Calculated properties

Task: estimate the r²SCAN+rVV10 result for C20H17N3 (P2_1).
Answer: cell volume per atom 9 Å³/atom

Task: estimate the r²SCAN+rVV10 result for Tl2ReCl5F (I4mm).
Answer: in-plane electron effective mass m*ab 6.0 m_e and electron effective mass along [001] 11 m_e

Task: estimate the r²SCAN result for intermetallic Pd6Ag5Bi (Immm).
Answer: C44 67.5 GPa, C55 39.4 GPa and C66 64.0 GPa

Task: estimate the r²SCAN result for intermetallic YInSn2 (P4/mmm).
Answer: width of the hyperbolic region 0.00 eV and mean imaginary dielectric constant ε₂ due to interband transitions at wavelengths of 800 to 2500 nm 50

Task: estimate the HSE06 result for C9H10N2S2 (P-1).
Answer: calculated bandgap energy 3.1 eV

Q: What does r²SCAN+rVV10 with HSE06 band edges give for BaNbO3(110)/AlWO4(20-1) (remark: this method failed a lab check: a barrier's change between two metals on one substrate)?
A: The n-type Schottky barrier is 0.351 eV and the p-type Schottky barrier is 1.98 eV.

Q: What does r²SCAN give for intermetallic Cr3MnAl2 (P4mm)?
A: The Vzz at the Mn nucleus is -0.53 ×10²¹ V/m², the Mn-site field-gradient asymmetry parameter is 0.00, the size of the Mn NMR quadrupolar coupling CQ is 4.24 MHz and the highest NQR transition frequency for Mn is 1.27 MHz.

Task: estimate the r²SCAN result for HfTaCN (P4/mmm).
Answer: formation energy -1.2 eV atom⁻¹